| crystal | space group | functional | result |
|---|---|---|---|
| WYN3 | P21/m, No. 11 | PET-MAD-S 1.6 (machine-learned potential) | cell volume V 156.4 Å³; number of formula units Z 2 |
| NiCoSi2 | P21, No. 4 | DFT-r2SCAN | cell volume V 86.07 Å³; number of formula units Z 2 |
| perovskite GaDyO3 | - | r²SCAN+U | cell volume V 218.6 Å³; number of formula units Z 4; volume per atom 10.93 Å³ |
| Fe2LiRbO4 | P1, No. 1 | r²SCAN+U | cell volume V (16 atoms) 239.8 Å³; volume per atom 14.99 Å³ |
| MnIrCoAl | P42/mmc | SevenNet-0 (machine-learned potential) | cell volume V (Z = 2) 103.0 Å³ |
| Ta4Ge3Sn | R3m, No. 160 | r²SCAN+SOC | cell volume V (hexagonal axes, 24 atoms) 466.8 Å³ |
| AlV2C | R3m, No. 160 | DFT-PBEsol | cell volume V (hexagonal axes) 141.3 Å³; number of atoms in the cell 12 |
| Al4Mn3PdY2 | P-4m2, No. 115 | DFT-PBEsol | cell volume V 177.3 Å³; number of formula units Z 1 |
| Mo4Cr2NbHf | P4/mmm, No. 123 | DFT-r2SCAN | cell volume V (Z = 1) 122.6 Å³ |
| ThSb2 | P4/nmm, No. 129 | DFT-r2SCAN | cell volume V (6 atoms) 179.2 Å³ |
| AlPTeSe3 | P1, No. 1 | MACE-MPA-0+D3(BJ) (machine-learned potential) | cell volume V (6 atoms) 164.0 Å³ |
| Y3PtAl3Sn2 | P-62m | MS-B86bl | cell volume V 198.0 Å³; number of atoms in the cell 9 |